Formula; Symmetry; Theory; Result
BaInBi2; C2/c; r2SCAN+rVV10; "EF-referenced center of mass of the occupied Bi 6s partial DOS -10.94 eV; 6p orbital population per Bi atom (occupied states) 3.7; EF-referenced center of mass of the occupied Bi 6p partial DOS -2.51 eV"
Y6SiP2Te3; C2/m; r2SCAN+rVV10; "EF-referenced center of mass of the occupied Te 5s partial DOS -12.28 eV; 5p orbital population per Te atom (occupied states) 4.6; EF-referenced center of mass of the occupied Te 5p partial DOS -3.90 eV"
Y4Bi2AsP; P2/m; r2SCAN+rVV10; "EF-referenced center of mass of the occupied As 4s partial DOS -10.76 eV; 4p orbital population per As atom (occupied states) 4.0; EF-referenced center of mass of the occupied As 4p partial DOS -2.74 eV; 3p orbital population per P atom (occupied states) 4.0; EF-referenced center of mass of the occupied P 3p partial DOS -2.81 eV"
ordered YAs0.5P0.5; R-3m; r²SCAN; EF-referenced center of mass of the occupied P 3p partial DOS -2.33 eV